Simulation summary

## SrAu3Sn3 (#59)
DFT-r2SCAN results
energy above the convex hull: 26 meV/atom
energy of cohesion: 3.55 eV atom⁻¹
Fermi-level density of states: 0.32 per eV per atom
unrenormalised electronic heat capacity coefficient: 5.25 mJ/(mol K²)
mass density: 10.19 g/cm^3
formation energy E_f calculated with spin–orbit coupling (SOC): -0.435 eV atom⁻¹

## SrCaRu2Ge2 (#99)
DFT-r2SCAN results
energy above the convex hull: 4 meV/atom
energy of cohesion: 4.60 eV atom⁻¹
Fermi-level density of states: 0.29 per eV per atom
unrenormalised electronic heat capacity coefficient: 4.08 mJ/(mol K²)
mass density: 5.99 g/cm^3

## ScIrAl (#62)
DFT-r2SCAN results
energy above the convex hull: 21 meV/atom
energy of cohesion: 5.95 eV atom⁻¹
Fermi-level density of states: 0.54 per eV per atom
unrenormalised electronic heat capacity coefficient: 3.81 mJ/(mol K²)
mass density: 8.58 g/cm^3
formation energy E_f calculated with spin–orbit coupling (SOC): -1.027 eV atom⁻¹

## CuMn3O8 (#166)
r2SCAN+U+rVV10 results
energy above the convex hull: 187 meV/atom
Fermi-level density of states: 0.18 per eV per atom
unrenormalised electronic heat capacity coefficient: 5.0 mJ/(mol K²)
mass density: 4.76 g/cm^3

## CaPt2Ge3 (#12)
DFT-r2SCAN results
energy above the convex hull: 111 meV/atom
energy of cohesion: 4.78 eV atom⁻¹
Fermi-level density of states: 0.32 per eV per atom
unrenormalised electronic heat capacity coefficient: 4.56 mJ/(mol K²)
mass density: 9.60 g/cm^3
formation energy E_f calculated with spin–orbit coupling (SOC): -0.577 eV atom⁻¹

## NiAuAl4 (#123)
DFT-r2SCAN results
energy above the convex hull: 34 meV/atom
energy of cohesion: 4.22 eV atom⁻¹
Fermi-level density of states: 0.34 per eV per atom
unrenormalised electronic heat capacity coefficient: 4.86 mJ/(mol K²)
mass density: 6.09 g/cm^3
formation energy E_f calculated with spin–orbit coupling (SOC): -0.498 eV atom⁻¹

## CuGaSe2 (P3m1)
DFT-r2SCAN results
energy above the convex hull: 92 meV/atom
energy of cohesion: 3.43 eV atom⁻¹
Fermi-level density of states: 0.14 per eV per atom
unrenormalised electronic heat capacity coefficient: 1.32 mJ/(mol K²)
mass density: 5.47 g/cm^3
experiment: CuGaSe2 (I-42d): cohesive energy = 3.456 eV per atom (mass spectrometry); CuGaSe2 (chalcopyrite, I-42d): density = 5.57 g/cm³ (298 K)

## Li9Al4 (C2/m)
DFT-r2SCAN results
energy above the convex hull: 0.0 meV/atom
energy of cohesion: 2.35 eV atom⁻¹
Fermi-level density of states: 0.21 per eV per atom
unrenormalised electronic heat capacity coefficient: 6.6 mJ/(mol K²)
mass density: 1.30 g/cm^3

## BaIr3Sn2 (P6/mmm)
DFT-r2SCAN results
energy above the convex hull: 89 meV/atom
energy of cohesion: 5.31 eV atom⁻¹
Fermi-level density of states: 0.31 per eV per atom
unrenormalised electronic heat capacity coefficient: 4.44 mJ/(mol K²)
mass density: 12.52 g/cm^3
formation energy E_f calculated with spin–orbit coupling (SOC): -0.300 eV atom⁻¹

## LiSrTlSn (#160)
DFT-r2SCAN results
energy above the convex hull: 0.0 meV/atom
energy of cohesion: 2.72 eV atom⁻¹
Fermi-level density of states: 0.22 per eV per atom
unrenormalised electronic heat capacity coefficient: 2.08 mJ/(mol K²)
mass density: 6.07 g/cm^3
formation energy E_f calculated with spin–orbit coupling (SOC): -0.558 eV atom⁻¹

## Mn2FePt (#119)
DFT-r2SCAN results
energy above the convex hull: 99 meV/atom
energy of cohesion: 4.53 eV atom⁻¹
Fermi-level density of states: 0.51 per eV per atom
unrenormalised electronic heat capacity coefficient: 4.84 mJ/(mol K²)
mass density: 10.86 g/cm^3
formation energy E_f calculated with spin–orbit coupling (SOC): -0.327 eV atom⁻¹

## SrEu2Al2Ge4 (#12)
DFT-r2SCAN results
energy above the convex hull: 0.0 meV/atom
energy of cohesion: 3.84 eV atom⁻¹
Fermi-level density of states: 0.15 per eV per atom
unrenormalised electronic heat capacity coefficient: 3.15 mJ/(mol K²)
mass density: 5.80 g/cm^3

## Ag3Au5 (#2)
DFT-r2SCAN results
energy above the convex hull: 13 meV/atom
energy of cohesion: 3.27 eV atom⁻¹
Fermi-level density of states: 0.26 per eV per atom
unrenormalised electronic heat capacity coefficient: 4.88 mJ/(mol K²)
mass density: 15.55 g/cm^3
formation energy E_f calculated with spin–orbit coupling (SOC): -0.053 eV atom⁻¹

## ZrRhIrGa (I-4m2)
DFT-r2SCAN results
energy above the convex hull: 0.0 meV/atom
energy of cohesion: 6.17 eV atom⁻¹
Fermi-level density of states: 0.23 per eV per atom
unrenormalised electronic heat capacity coefficient: 2.20 mJ/(mol K²)
mass density: 12.09 g/cm^3
formation energy E_f calculated with spin–orbit coupling (SOC): -0.888 eV atom⁻¹

## Cr2As3 (#12)
DFT-r2SCAN results
energy above the convex hull: 96 meV/atom
energy of cohesion: 3.35 eV atom⁻¹
Fermi-level density of states: 0.23 per eV per atom
unrenormalised electronic heat capacity coefficient: 2.65 mJ/(mol K²)
mass density: 6.33 g/cm^3

## Y2Cu2Zn15 (#166)
DFT-r2SCAN results
energy above the convex hull: 29 meV/atom
energy of cohesion: 2.27 eV atom⁻¹
Fermi-level density of states: 0.35 per eV per atom
unrenormalised electronic heat capacity coefficient: 15.6 mJ/(mol K²)
mass density: 7.40 g/cm^3